DFT results

Within hybrid DFT (HSE06), Se vacancy in zinc-blende CdSe in F-43m is found to have a (2+/0) defect level above the top of the valence band of 1.29 eV and a (2+/0) defect level below the bottom of the conduction band of 0.24 eV.
LiLaO₂ in P2₁/c, monoclinic was studied in DFT (r2SCAN), where its La 5d orbital occupancy per atom equals 1.2, its VBM-referenced center of mass of the occupied La 5d partial DOS equals -1.96 eV, its La 4f orbital occupancy per atom equals 0.2, its VBM-referenced center of mass of the occupied La 4f partial DOS equals -1.08 eV, its O 2p orbital occupancy per atom equals 4.9 and its VBM-referenced center of mass of the occupied O 2p partial DOS equals -1.38 eV.
In₅Ga₂P₅As₂ in R3m, rhombohedral (at 2 GPa) was studied in hybrid DFT (HSE06), where its min. optical phonon freq. at Γ (imag. as negative) equals 31.35 cm⁻¹.
CaVO₃ in P1̄, triclinic was studied in r2SCAN+U, with HSE06's ε∞, where its static εr equals 16.1.
Within hybrid DFT (HSE06), the Se self-interstitial in Ca₃SeS₂ in P3̄m1, trigonal is found to have a (2+/1+) defect level above the top of the valence band of 0.32 eV, a (2+/1+) defect level below the bottom of the conduction band of 2.78 eV, a (1+/0) defect level above the top of the valence band of 0.45 eV and a (1+/0) defect level below the bottom of the conduction band of 2.66 eV.
Within r2SCAN+DMFT at 600 K, Sc₄TiN₅ in C2/m, monoclinic (double counting: following, bands: r2scan, kelvin: 600) is found to have a minimum of the magnetic-ion character at the VBM and at the CBM (DMFT, 0 if gapless or if the gap is set by a wide band) of 0.00 %.
Within DFT (r2SCAN), Nd₅Ni₆In₁₁ in Cmmm, orthorhombic is found to have a ΔEf of -0.50 eV per atom.
Within r2SCAN+rVV10 with HSE06 band edges, an Ag(110) contact on Al₂TiO₅(010) (remark: this method failed a lab check: a barrier's change between two metals on one substrate) is found to have an n-type SBH of 0.48 eV and a p-type SBH of 4.24 eV.
Within DFT (r2SCAN), InGa₂N₃ in Cc, monoclinic (remark: signs depend on the cell's orientation) is found to have a Pockels coefficient r33 of -1.50 pm/V, a Pockels coefficient r11 of 0.83 pm/V, a Pockels coefficient r62 of -0.66 pm/V, a Pockels coefficient r21 of -0.64 pm/V, a Pockels coefficient r13 of 0.50 pm/V and a Pockels coefficient r51 of 0.47 pm/V.
Ca₂LaZn₂Si₂ in R3̄m, rhombohedral was studied in r2SCAN+rVV10 (remark: metallic, and in good metals electrons carry most of the heat), where its K/μ equals 1.57, its compressional wave velocity equals 4.81 km s⁻¹, its transverse speed of sound equals 2.82 km s⁻¹, its mean sound speed equals 3.13 km s⁻¹, its Debye temp. equals 316 K and its minimum phonon thermal conductivity equals 0.67 W m⁻¹ K⁻¹.
Within r2SCAN + spin-orbit coupling, Co₃Ru in P6₃/mmc, hexagonal is found to have a spin-only magnetisation of 1.63 T.
The (210) surface of HfZn in Pm-3m was studied in r2SCAN+rVV10, where its WF equals 4.14 eV.
Ba₃ZnNb₂O₉ (barium zinc niobium oxide) in P3̄m1, trigonal was studied in DFT (r2SCAN), where its K/μ equals 2.06, its compressional wave velocity equals 6.13 km s⁻¹, its transverse speed of sound equals 3.32 km s⁻¹, its mean sound speed equals 3.71 km s⁻¹, its Debye temp. equals 461 K and its minimum phonon thermal conductivity equals 1.2 W m⁻¹ K⁻¹.
Within r2SCAN+rVV10, SrScBi₃ in Pbcm, orthorhombic is found to have an electric field gradient Vzz at Sr of -1.37 ×10²¹ V/m², a η of the EFG at Sr of 0.58, a magnitude of CQ(Sr) of 10.1 MHz, a highest NQR transition frequency for Sr of 1.64 MHz, an electric field gradient Vzz at Sc of -1.60 ×10²¹ V/m² and a η of the EFG at Sc of 0.97.
Within DFT (r2SCAN), ZnSO4 in Pnma (remark: has imaginary modes; without LO-TO splitting) is found to have a maximum zone-center phonon frequency (no LO-TO splitting) of 1213 cm⁻¹.
V₂IBr₃ in C2/m, monoclinic was studied in r2SCAN+U+rVV10, where its formation energy relative to the convex hull equals 14 meV atom⁻¹, its D_calc equals 4.65 g/cm^3 and its E_form (SOC) equals -1.078 eV per atom.